First-principles data

CaMg₂Te₃ (space group C2/m, No. 12) by r2SCAN => conventional cell volume (Z = 2) 339.5 Å³
HfTi₃O₈ (space group Pmmm, No. 47) by PBEsol => conventional cell volume 131.4 Å³, number of atoms in the cell 12
silicon diselenide (space group I-42d, No. 122) by PBE+D3 => conventional cell volume (12 atoms) 311.2 Å³
Tl₂Au₂P₂Se₆ (space group C2/m, No. 12) by r2SCAN+rVV10 => conventional cell volume (Z = 2) 624.7 Å³
AgAuPbO2 (space group C2/c) by PBEsol => conventional cell volume (20 atoms) 343.6 Å³
HgCdSBr (space group Cmmm, No. 65) by HSE06+D3 => conventional cell volume 837.1 Å³, number of formula units Z 8
L12 TiPt₃ by CHGNet 0.3.0 (machine-learned potential) => conventional cell volume (Z = 1) 61.71 Å³
Rb₂In₂Br₃F₃ (space group R3m, No. 160) by LDA => conventional cell volume (hexagonal axes) 746.3 Å³, number of atoms in the cell 30, volume per atom 24.88 Å³
FeCo₃ (space group Pm-3m, No. 221) by r2SCAN => conventional cell volume (Z = 1) 44.24 Å³, volume per atom 11.06 Å³
HfV₂O₆ (space group Pbcn, No. 60) by HSE06 => conventional cell volume (36 atoms) 365.8 Å³, volume per atom 10.16 Å³
Nb₆NiGa (space group Pm-3, No. 200) by r2SCAN => conventional cell volume (8 atoms) 133.7 Å³, volume per atom 16.71 Å³
Rb₅LiO₆ (space group Imm2, No. 44) by PBEsol => conventional cell volume 493.7 Å³, number of atoms in the cell 24
NbNi₄Al₅ (space group P4/mmm, No. 123) by SCAN => conventional cell volume 125.6 Å³, number of atoms in the cell 10
Sr₂Ag₄Si₃ (space group I-4m2, No. 119) by r2SCAN => conventional cell volume 398.8 Å³, number of formula units Z 2, volume per atom 22.16 Å³
MgZrSe₂ (space group P6₃/mmc, No. 194) by HSE06 => conventional cell volume (8 atoms) 160.3 Å³
Al₂(CN₂)₃ (space group C2/m, No. 12) by r2SCAN => conventional cell volume 233.2 Å³, number of atoms in the cell 22, volume per atom 10.60 Å³